{"formula": "amorphous Si52La29Zr19 oxynitride with 35% N", "xc": "r2SCAN+rVV10", "remark": "a learned potential made the glass", "vibrational specific heat (harmonic, T = 100 K) [J g⁻¹ K⁻¹]": 0.181, "vibrational specific heat (harmonic, T = 150 K) [J g⁻¹ K⁻¹]": 0.272, "vibrational specific heat (harmonic, T = 200 K) [J g⁻¹ K⁻¹]": 0.346, "vibrational specific heat (harmonic, T = 250 K) [J g⁻¹ K⁻¹]": 0.405, "vibrational specific heat (harmonic, T = 300 K) [J g⁻¹ K⁻¹]": 0.453, "vibrational specific heat (harmonic, T = 400 K) [J g⁻¹ K⁻¹]": 0.519}
{"formula": "amorphous As20In8Se46Te26", "xc": "r2SCAN+rVV10", "remark": "a learned potential made the glass", "vibrational specific heat (harmonic, T = 100 K) [J g⁻¹ K⁻¹]": 0.201, "vibrational specific heat (harmonic, T = 150 K) [J g⁻¹ K⁻¹]": 0.231, "vibrational specific heat (harmonic, T = 200 K) [J g⁻¹ K⁻¹]": 0.245, "vibrational specific heat (harmonic, T = 250 K) [J g⁻¹ K⁻¹]": 0.252, "vibrational specific heat (harmonic, T = 300 K) [J g⁻¹ K⁻¹]": 0.256, "vibrational specific heat (harmonic, T = 400 K) [J g⁻¹ K⁻¹]": 0.261}
{"formula": "amorphous As16Te58Se26", "xc": "r2SCAN+rVV10", "remark": "a learned potential made the glass", "vibrational specific heat (harmonic, T = 100 K) [J g⁻¹ K⁻¹]": 0.188, "vibrational specific heat (harmonic, T = 150 K) [J g⁻¹ K⁻¹]": 0.210, "vibrational specific heat (harmonic, T = 200 K) [J g⁻¹ K⁻¹]": 0.220, "vibrational specific heat (harmonic, T = 250 K) [J g⁻¹ K⁻¹]": 0.225, "vibrational specific heat (harmonic, T = 300 K) [J g⁻¹ K⁻¹]": 0.227, "vibrational specific heat (harmonic, T = 400 K) [J g⁻¹ K⁻¹]": 0.230}
{"formula": "amorphous nickel-tungsten (57 at.% Ni and 43 at.% W)", "xc": "r²SCAN", "remark": "a learned potential made the glass; some cells are partly ordered", "vibrational specific heat (harmonic, T = 500 K) [J g⁻¹ K⁻¹]": 0.216, "vibrational specific heat (harmonic, T = 600 K) [J g⁻¹ K⁻¹]": 0.218}